Computed values

At the r²SCAN + SOC level, hole-type charge carriers in orthorhombic Ge1 S1 Se3 Zr1 (space group Cmc21, orthorhombic) (remark: The undoped crystal's own electrons and holes change the coefficient by 10 μV/K or more up to 10¹⁸ per cm³ at 900 K, and the second set's often at heavier doping and lower temperature too. Those values hang on the gap, and on giving electrons and holes the same relaxation time. r2SCAN usually makes a gap too narrow. HSE06 gives these bands a gap of 1.24 eV) shows a maximum PF/τ at 300 K of 3.5 ×10¹⁰ W/(m K² s), a maximum PF/τ at 600 K of 9.0 ×10¹⁰ W/(m K² s) and a maximum PF/τ at 900 K of 15 ×10¹⁰ W/(m K² s).